Simulation summary

* bcc hafnium: PBEsol cell volume (2 atoms) 42.80 Å³